With PBEsol, we obtain for NaSb₃O₄Br₂ (Amm2) a unit cell volume of 353.9 Å³, a number of formula units Z of 2 and a volume per atom of 17.69 Å³.

With MACE-MPA-0 (machine-learned potential), we obtain for LuScS₂ (P4/mmm) a conventional cell volume (4 atoms) of 75.07 Å³ and a volume per atom of 18.77 Å³.

With rVV10, we obtain for SnGe₇Te₈ (Cm) a cell volume V of 958.7 Å³ and a number of atoms in the cell of 32.

With PBEsol, we obtain for Mg₂Cd₃S₃Se₂ (Imm2) a unit cell volume of 503.4 Å³ and a number of formula units Z of 2.

Calculations on PtSi₅C₅Sn (P3m1) with PET-OMat-S (machine-learned potential) yield a unit cell volume (12 atoms) of 151.2 Å³.

Calculations on CdZn3Te2Se2 (Amm2) with HSE06 yield a unit-cell volume of 439.5 Å³ and a number of atoms in the cell of 16.

With HSE06, we obtain for zinc diphosphide (I4₁/amd) a unit cell volume of 230.9 Å³ and a number of atoms in the cell of 12.

With PBE, we obtain for WReO₆ (P4/mmm) a cell volume V of 110.9 Å³ and a number of atoms in the cell of 8.

Calculations on HfTi₃S₃Se₅ (P3m1) with rVV10 yield a cell volume of 267.3 Å³ and a number of atoms in the cell of 12.

Calculations on In3Ga2P2As3 (C2) with PBEsol (remark: doubtful: it relaxed to a cell whose proportions differ from the given one's by over 8%) yield a unit-cell volume of 496.2 Å³ and a number of atoms in the cell of 20.

Calculations on cubic potassium manganese fluoride with optB86b-vdW yield a unit cell volume (5 atoms) of 74.15 Å³ and a volume per atom of 14.83 Å³.

With r2SCAN, we obtain for Mg₃Te₂Se (Immm) a cell volume V of 292.5 Å³, a number of atoms in the cell of 12 and a volume per atom of 24.38 Å³.

With MACE-MPA-0 (machine-learned potential), we obtain for BAl₃N₄ (P-43m) a unit cell volume of 75.61 Å³, a number of atoms in the cell of 8 and a volume per atom of 9.451 Å³.

Calculations on SrNi₂Ge₂ (I4/mmm) with PET-OMat-S (machine-learned potential) yield a unit cell volume (10 atoms) of 180.8 Å³.

Calculations on TaW₇ (Cmmm) with r2SCAN yield a unit cell volume (Z = 2) of 257.7 Å³.

Calculations on K₄InCl₅ (I4/m) with PET-OMAD-S (machine-learned potential) yield a conventional cell volume (20 atoms) of 610.2 Å³.

With MS1, we obtain for Zr₂BN (Cmcm) a unit-cell volume (16 atoms) of 205.8 Å³ and a volume per atom of 12.86 Å³.

With r2SCAN+D3(BJ), we obtain for Nb₃S₅Se (P3m1) a unit cell volume of 178.6 Å³ and a number of atoms in the cell of 9.

With PBEsol, we obtain for InGa3Sb3As (Pm) a unit cell volume (8 atoms) of 227.3 Å³ and a volume per atom of 28.42 Å³.

Calculations on Hf₂SnGeO₈ (I-4m2) with r2SCAN yield a unit-cell volume of 295.6 Å³ and a number of formula units Z of 2.

Calculations on Cs2Cu3SnF12 (R-3m) with r2SCAN yield a unit cell volume (hexagonal axes, 54 atoms) of 893.2 Å³.

With r2SCAN+rVV10, we obtain for Nb₂Te₅ (C2/m) a volume of the unit cell (28 atoms) of 789.3 Å³ and a volume per atom of 28.19 Å³.

With WC, we obtain for AgRu (P4/mmm) a unit-cell volume of 30.17 Å³, a number of atoms in the cell of 2 and a volume per atom of 15.09 Å³.

Calculations on In₄BiN₃ (P-43m) with vdW-DF-cx yield a volume of the conventional unit cell (Z = 1) of 164.6 Å³.

With r2SCAN, we obtain for Ta4Co2N (Fd-3m) a volume of the conventional unit cell of 1540 Å³ and a number of atoms in the cell of 112.

With PBEsol, we obtain for K₂AuSb (Cmcm) a conventional cell volume (16 atoms) of 525.1 Å³.

Calculations on TaNbN (P-3m1) with PBEsol yield a unit cell volume (6 atoms) of 79.90 Å³.

Calculations on In₄BaAs₂ (R-3m) with PBEsol yield a unit cell volume (hexagonal axes, 21 atoms) of 560.5 Å³ and a volume per atom of 26.69 Å³.

With r2SCAN+rVV10, we obtain for Na₂EuInSb₂ (Pmc2₁) a unit cell volume of 356.5 Å³ and a number of atoms in the cell of 12.

Calculations on Mg₂SiTe₂Se₂ (Fmm2) with PBEsol yield a unit cell volume (28 atoms) of 833.9 Å³.

Calculations on Ba₂PtCu (R3m) with optPBE-vdW yield a unit-cell volume (hexagonal axes) of 441.2 Å³ and a number of formula units Z of 3.

With LDA, we obtain for B2 ScRh (Pm-3m) a unit cell volume of 31.48 Å³ and a number of atoms in the cell of 2.